Simulation summary

When HfNi3Pt4 (I4/mmm) is calculated with DFT (r2SCAN), the Hf 5d PDOS per atom integrated over occupied states is 3.0, the centroid of the occupied Hf 5d PDOS (E_F = 0) is -3.75 eV, the Ni 3d PDOS per atom integrated over occupied states is 8.8, the centroid of the occupied Ni 3d PDOS (E_F = 0) is -1.94 eV, the Pt 5d PDOS per atom integrated over occupied states is 9.0 and the centroid of the occupied Pt 5d PDOS (E_F = 0) is -3.83 eV. We ran r²SCAN+U on Ca2InMoO6 (C2/m) and found that its O 2p PDOS per atom integrated over occupied states is 5.1 and its band center ε_2p − E_VBM of occupied O states is -3.44 eV. We ran DFT (r2SCAN) on GdPuMn2As2O2 (P4mm) and found that its Pu 5f PDOS per atom integrated over occupied states is 5.2, its centroid of the occupied Pu 5f PDOS (E_F = 0) is -0.98 eV, its Mn 3d PDOS per atom integrated over occupied states is 5.6, its centroid of the occupied Mn 3d PDOS (E_F = 0) is -3.48 eV, its As 4s PDOS per atom integrated over occupied states is 1.6 and its centroid of the occupied As 4s PDOS (E_F = 0) is -11.50 eV. When Tl2Au2PuSe4 (C2/m) is calculated with r²SCAN+rVV10, the Pu 5f PDOS per atom integrated over occupied states is 5.2, the band center ε_5f − E_VBM of occupied Pu states is -1.46 eV, the Se 4p PDOS per atom integrated over occupied states is 4.4 and the band center ε_4p − E_VBM of occupied Se states is -2.78 eV. When La6Co13Bi (I4/mcm) is calculated with DFT (r2SCAN), the La 5d PDOS per atom integrated over occupied states is 2.4, the centroid of the occupied La 5d PDOS (E_F = 0) is -1.77 eV, the La 4f PDOS per atom integrated over occupied states is 0.2, the centroid of the occupied La 4f PDOS (E_F = 0) is -1.36 eV, the Co 3d PDOS per atom integrated over occupied states is 7.7 and the centroid of the occupied Co 3d PDOS (E_F = 0) is -2.60 eV. When RbTl2CrCl6 (P2_1/c) is calculated with r²SCAN+U+rVV10, the Rb 4p PDOS per atom integrated over occupied states is 6.0, the band center ε_4p − E_VBM of occupied Rb states is -9.33 eV, the Tl 6s PDOS per atom integrated over occupied states is 1.9, the band center ε_6s − E_VBM of occupied Tl states is -3.00 eV, the Tl 6p PDOS per atom integrated over occupied states is 0.8 and the Cr 3d PDOS per atom integrated over occupied states is 4.4. We ran DFT (r2SCAN) on LaAgAu4 (F-43m) and found that its La 5d PDOS per atom integrated over occupied states is 2.3, its centroid of the occupied La 5d PDOS (E_F = 0) is -3.13 eV, its La 4f PDOS per atom integrated over occupied states is 0.2, its centroid of the occupied La 4f PDOS (E_F = 0) is -2.81 eV, its Ag 4d PDOS per atom integrated over occupied states is 9.9 and its centroid of the occupied Ag 4d PDOS (E_F = 0) is -4.58 eV. When Li4Y3USe8 (R-3m) is calculated with DFT (r2SCAN), the Y 4d PDOS per atom integrated over occupied states is 1.8, the U 6d PDOS per atom integrated over occupied states is 2.0, the U 5f PDOS per atom integrated over occupied states is 3.2, the band center ε_5f − E_VBM of occupied U states is -0.21 eV, the Se 4p PDOS per atom integrated over occupied states is 4.8 and the band center ε_4p − E_VBM of occupied Se states is -3.59 eV. When BaLa2O4 (Cmcm) is calculated with DFT (r2SCAN), the O 2p PDOS per atom integrated over occupied states is 4.9 and the band center ε_2p − E_VBM of occupied O states is -1.14 eV. When CaMgRh (Imma) is calculated with DFT (r2SCAN), the Rh 4d PDOS per atom integrated over occupied states is 9.0 and the centroid of the occupied Rh 4d PDOS (E_F = 0) is -1.82 eV. We ran DFT (r2SCAN) on Zr6AgIn (Pm-3) and found that its Zr 4d PDOS per atom integrated over occupied states is 3.1, its centroid of the occupied Zr 4d PDOS (E_F = 0) is -1.20 eV, its Ag 4d PDOS per atom integrated over occupied states is 9.6, its centroid of the occupied Ag 4d PDOS (E_F = 0) is -5.02 eV, its In 5s PDOS per atom integrated over occupied states is 1.1 and its centroid of the occupied In 5s PDOS (E_F = 0) is -6.22 eV. We ran DFT (r2SCAN) on CaTaIr (P4/nmm) and found that its Ta 5d PDOS per atom integrated over occupied states is 4.1, its centroid of the occupied Ta 5d PDOS (E_F = 0) is -2.87 eV, its Ir 5d PDOS per atom integrated over occupied states is 8.0 and its centroid of the occupied Ir 5d PDOS (E_F = 0) is -3.42 eV.